Simulation summary

Task: estimate the strained cells' stresses (r2SCAN+rVV10) result for pyrite-type CdSe2 (space group Pa-3) (temperature: 600, bands: hse06, carriers: electrons, doping: 19).
Answer: longitudinal modulus used as AMSET input 91 GPa

Task: estimate the strained cells' stresses (r2SCAN+rVV10) result for Ba3ThTe7 (space group Imm2) (temperature: 300, carriers: electrons, doping: 19).
Answer: longitudinal modulus used as AMSET input 56 GPa

Task: estimate the strained cells' stresses (r2SCAN) result for BaCu2Te2 (space group Pnma).
Answer: longitudinal modulus used as AMSET input 82 GPa

Task: estimate the strained cells' stresses (r2SCAN+rVV10) result for As2Te2Se (space group R-3m) (temperature: 900, bands: hse06, carriers: electrons, doping: 19).
Answer: longitudinal modulus used as AMSET input 67 GPa

Q: What does strained cells' stresses (r2SCAN) give for La3Au3Sb4 (space group I-43d)?
A: The longitudinal modulus used as AMSET input is 131 GPa.

Q: What does strained cells' stresses (r2SCAN+rVV10) give for Cu2CdTiTe4 (space group P-42m) (temperature: 600, bands: hse06, carriers: holes, doping: 19)?
A: The longitudinal modulus used as AMSET input is 41 GPa.